Calculated properties

With r²SCAN, we obtain for Ta3CSb (Cmcm) a Ta 5d partial density of states at the Fermi level per eV per Ta atom of 0.58, a C 2p partial density of states at the Fermi level per eV per C atom of 0.079, a Sb 5s partial density of states at the Fermi level per eV per Sb atom of 0.024 and a Sb 5p partial density of states at the Fermi level per eV per Sb atom of 0.094.
Calculations on Ta2MnB2 (Immm) with r²SCAN yield a Ta 5d partial density of states at the Fermi level per eV per Ta atom of 0.46, a Mn 3d partial density of states at the Fermi level per eV per Mn atom of 1.05 and a B 2p partial density of states at the Fermi level per eV per B atom of 0.093.
Calculations on Au4Cu2Ca3 (C2/m) with r²SCAN yield a Ca 3d partial density of states at the Fermi level per eV per Ca atom of 0.28, a Cu 3d partial density of states at the Fermi level per eV per Cu atom of 0.067 and an Au 5d partial density of states at the Fermi level per eV per Au atom of 0.045.
Calculations on Al11CoMg17 (Cm) with r²SCAN yield a Co 3d partial density of states at the Fermi level per eV per Co atom of 1.09 and an Al 3p partial density of states at the Fermi level per eV per Al atom of 0.30.